Task: estimate the r2SCAN meta-GGA result for tetragonal Hf12 Ir49 Re3 (I4/mmm).
Answer: total magnetic moment 0.00 μB/formula unit